First-principles data

formula & symmetry & method & remark & result \\
\hline
alpha-GeTe & R3m & optB88-vdW & - & conventional cell volume (hexagonal axes, Z = 3) 179.3 Å³ \\
Cu$_{2}$NiO$_{3}$ & P$\bar{1}$, triclinic & r2SCAN+U & - & conventional cell volume (60 atoms) 598.2 Å³ \\
FeSnNi$_{6}$ & P4/mmm, tetragonal & PBEsol & - & conventional cell volume (16 atoms) 184.5 Å³ \\
B1 hafnium(IV) carbide & - & r2SCAN & - & conventional cell volume (8 atoms) 99.92 Å³ \\
ZnGe2Se & R3m & r2SCAN+rVV10 & - & conventional cell volume (hexagonal axes) 272.9 Å³; number of atoms in the cell 12; volume per atom 22.74 Å³ \\
MgCr(CO$_{3}$)$_{2}$ & P2$_{1}$/c, monoclinic & r2SCAN+U+rVV10 & - & conventional cell volume (Z = 2) 191.6 Å³ \\
UPtIn & P$\bar{6}$2m, hexagonal & PET-OMat-S (machine-learned potential) & doubtful: it relaxed to a cell whose proportions differ from the given one's by over 8% & conventional cell volume 198.3 Å³; number of atoms in the cell 9; volume per atom 22.03 Å³ \\
Au$_{3}$InBiSb & Amm2, orthorhombic & r2SCAN & - & conventional cell volume 576.2 Å³; number of formula units Z 4; volume per atom 24.01 Å³ \\